DFT results

We ran r2SCAN meta-GGA on Rh2MnSi (P4/mmm) and found that its maximum ρλ over the transport axes is 29.0 ×10⁻¹⁶ Ω m² and its transport spin polarization is 81 %.